DFT results

DFT-r2SCAN run on triclinic H₂Cl₂O₅ (P1) finished: magnetic moment = 0.00 μB/formula unit
r2SCAN+U run on rhombohedral Tl₃Mo₂Cl₉ (R3m) finished: magnetic moment = 6.00 μB/formula unit
DFT-r2SCAN run on cubic TlBa₂BiO₆ (Fm3̄m) finished: magnetic moment = 0.00 μB/formula unit
HSE06+D3 run on PbF3 (P-31c) finished: magnetic moment = 0.00 μB/formula unit
DFT (LDA) run on trigonal Fe₂Al (P3̄m1) finished: magnetic moment = 4.23 μB/formula unit
DFT-PBE run on tetragonal NiFe₇N₂ (P4/mmm) (remark: another spin order may be lower) finished: magnetic moment = 17.81 μB/formula unit
DFT-r2SCAN run on Rh3Pd2Pt3 (C2/m) finished: magnetic moment = 3.98 μB/formula unit
rev-vdW-DF2 run on Ni5Li (P4/mmm) (remark: another spin order may be lower) finished: magnetic moment = 2.64 μB/formula unit
DFT-r2SCAN run on Ca2Ga7Ge (P-4m2) finished: magnetic moment = 0.00 μB/formula unit
DFT-r2SCAN run on BiRhRuO6 (Cc) finished: magnetic moment = 0.00 μB/formula unit
RPBE run on monoclinic HfVN₂F₂ (Pm) (remark: another spin order may be lower) finished: magnetic moment = 1.00 μB/formula unit
DFT-HSE06 run on α-NdB₃O₆ (remark: other calculations of this phase find no net moment) finished: magnetic moment = 3.0 μB/formula unit
DFT-r2SCAN run on cubic V₇Ge (Pm3̄) finished: magnetic moment = 0.00 μB/formula unit
r2SCAN+U run on triclinic CuNi₉O₁₀ (P1̄) finished: magnetic moment = 1.0 μB/formula unit
DFT-r2SCAN run on monoclinic Sr₂TaMoO₆ (C2/m) finished: magnetic moment = 0.00 μB/formula unit
DFT-HSE06 run on monoclinic Eu₂CN₂Cl₂ (C2/m) finished: magnetic moment = 14.0 μB/formula unit
DFT-r2SCAN run on tetragonal Sc₅RhIn₄ (P4/mmm) finished: magnetic moment = 0.47 μB/formula unit
DFT-HSE06 run on cubic Ni₂AuAg (Fm3̄m) (remark: another spin order may be lower) finished: magnetic moment = 1.59 μB/formula unit
DFT-HSE06 run on LuHfTaO6 (Pmn21) finished: magnetic moment = 0.00 μB/formula unit
DFT-r2SCAN run on cubic In₂V₂O₇ (Fd3̄m) (remark: the magnetic order is undecided) finished: magnetic moment = 2.00 μB/formula unit
DFT-r2SCAN run on triclinic NaGdCuI₅ (P1̄) finished: magnetic moment = 7.00 μB/formula unit
DFT-r2SCAN run on tetragonal Cu₂TlIn₆Bi (P4mm) finished: magnetic moment = 0.00 μB/formula unit
r2SCAN+U run on tetragonal Cs₄TlNp₃O₁₂ (I4/mmm) finished: magnetic moment = 0.00 μB/formula unit
DFT-HSE06 run on gamma-MnO₂ (C2/m) (remark: not the ground state) finished: magnetic moment = 3.0 μB/formula unit
r2SCAN+rVV10 run on monoclinic CsSc₂NbS₄ (P2/c) finished: magnetic moment = 0.00 μB/formula unit
r2SCAN+rVV10 run on GaF3·2H2O (C2/m) finished: magnetic moment = 0.00 μB/formula unit
r2SCAN+U+rVV10 run on Rb2NaCu2Br6 (C2/m) finished: magnetic moment = 1.00 μB/formula unit
DFT-PBEsol run on tetragonal HfMnAg (I4mm) (remark: another spin order may be lower) finished: magnetic moment = 2.67 μB/formula unit
r2SCAN+rVV10 run on monoclinic Sr₂GaNbO₆ (C2/m) finished: magnetic moment = 0.00 μB/formula unit
r2SCAN+rVV10 run on Sc2InSe (P63/mmc) finished: magnetic moment = 0.00 μB/formula unit
WC run on rhombohedral InFeO₃ (R3̄) finished: magnetic moment = 0.00 μB/formula unit
r2SCAN+rVV10 run on orthorhombic Sr₃Zr₂O₅(O₂)₂ (Cmc2₁) finished: magnetic moment = 0.00 μB/formula unit